Computed values

r2SCAN meta-GGA gives CuMnCr4S8 (space group No. 216) (for T = 600 K) (remark: metallic, and in good metals electrons carry most of the heat; the lattice part leaves out scattering by electrons, so may be too high) a lattice component of thermal conductivity (κl) of 6.3 W/(m K), a κ_lat without phonon-isotope scattering of 6.3 W/(m K), a polycrystalline lattice thermal conductivity (100 nm grain size) of 3.7 W/(m K), a thermal diffusivity α (lattice only) of 2.8 mm²/s, an isochoric heat capacity per unit volume of 2.26 MJ/(m³ K) and a heat-capacity-weighted phonon–phonon linewidth in per cent of frequency of 1.8.

r2SCAN+U gives MnWO4 (space group No. 13) (for T = 300 K) a lattice component of thermal conductivity (κl) of 5.4 W/(m K), a κ_lat without phonon-isotope scattering of 5.5 W/(m K), a polycrystalline lattice thermal conductivity (100 nm grain size) of 4.1 W/(m K), a thermal diffusivity α (lattice only) of 2.0 mm²/s, an isochoric heat capacity per unit volume of 2.68 MJ/(m³ K) and a heat-capacity-weighted phonon–phonon linewidth in per cent of frequency of 1.9.

r2SCAN+U predicts that ZnCoTeO6 (space group No. 163) (for T = 600 K) has a lattice thermal conductivity along the a axis of 3.5 W/(m K), a κL,b of 3.5 W/(m K) and a lattice thermal conductivity along the c axis of 2.3 W/(m K).

r2SCAN meta-GGA predicts that MgTiO3 (space group No. 2) (for T = 600 K) has a lattice thermal conductivity along the a axis of 8.2 W/(m K), a κL,b of 7.2 W/(m K) and a lattice thermal conductivity along the c axis of 4.6 W/(m K).

r2SCAN+rVV10 gives Bi2Sb2S3 (space group No. 166) (for T = 300 K) a lattice component of thermal conductivity (κl) of 2.4 W/(m K), a κ_lat without phonon-isotope scattering of 2.4 W/(m K), a polycrystalline lattice thermal conductivity (100 nm grain size) of 1.9 W/(m K), a thermal diffusivity α (lattice only) of 1.7 mm²/s, an isochoric heat capacity per unit volume of 1.43 MJ/(m³ K) and a heat-capacity-weighted phonon–phonon linewidth in per cent of frequency of 3.5.

r2SCAN+rVV10 gives La4N2Se3 (space group C2/c) (at 600 K) a lattice thermal conductivity along the a axis of 1.3 W/(m K), a κL,b of 1.5 W/(m K) and a lattice thermal conductivity along the c axis of 1.3 W/(m K).

r2SCAN+rVV10 predicts that Pt2SnO6 (space group No. 12) (for T = 300 K) has a lattice component of thermal conductivity (κl) of 60 W/(m K), a κ_lat without phonon-isotope scattering of 63 W/(m K), a polycrystalline lattice thermal conductivity (100 nm grain size) of 28 W/(m K), a thermal diffusivity α (lattice only) of 25 mm²/s, an isochoric heat capacity per unit volume of 2.46 MJ/(m³ K) and a heat-capacity-weighted phonon–phonon linewidth in per cent of frequency of 0.47.

r2SCAN meta-GGA predicts that LaMgB3O7 (space group No. 67) (for T = 600 K) has a lattice component of thermal conductivity (κl) of 5.5 W/(m K), a κ_lat without phonon-isotope scattering of 5.6 W/(m K), a polycrystalline lattice thermal conductivity (100 nm grain size) of 4.8 W/(m K), a thermal diffusivity α (lattice only) of 1.5 mm²/s, an isochoric heat capacity per unit volume of 3.78 MJ/(m³ K) and a heat-capacity-weighted phonon–phonon linewidth in per cent of frequency of 2.4.

r2SCAN+U predicts that MnNbO3 (space group No. 2) (for T = 600 K) has a lattice thermal conductivity along the a axis of 3.6 W/(m K), a κL,b of 3.7 W/(m K) and a lattice thermal conductivity along the c axis of 3.1 W/(m K).

r2SCAN meta-GGA gives AuIn3O6 (space group No. 2) (for T = 300 K) a lattice component of thermal conductivity (κl) of 7.6 W/(m K), a κ_lat without phonon-isotope scattering of 7.6 W/(m K), a polycrystalline lattice thermal conductivity (100 nm grain size) of 4.8 W/(m K), a thermal diffusivity α (lattice only) of 2.9 mm²/s, an isochoric heat capacity per unit volume of 2.66 MJ/(m³ K) and a heat-capacity-weighted phonon–phonon linewidth in per cent of frequency of 2.5.

r2SCAN+rVV10 gives Ca6Se5 (space group No. 12) (for T = 600 K) a lattice component of thermal conductivity (κl) of 3.4 W/(m K), a κ_lat without phonon-isotope scattering of 3.5 W/(m K), a polycrystalline lattice thermal conductivity (100 nm grain size) of 2.5 W/(m K), a thermal diffusivity α (lattice only) of 2.3 mm²/s, an isochoric heat capacity per unit volume of 1.48 MJ/(m³ K) and a heat-capacity-weighted phonon–phonon linewidth in per cent of frequency of 2.3.

r2SCAN+U predicts that MnSnO4 (space group No. 119) (for T = 600 K) has a lattice component of thermal conductivity (κl) of 6.4 W/(m K), a κ_lat without phonon-isotope scattering of 6.4 W/(m K), a polycrystalline lattice thermal conductivity (100 nm grain size) of 5.1 W/(m K), a thermal diffusivity α (lattice only) of 2.0 mm²/s, an isochoric heat capacity per unit volume of 3.15 MJ/(m³ K) and a heat-capacity-weighted phonon–phonon linewidth in per cent of frequency of 4.8.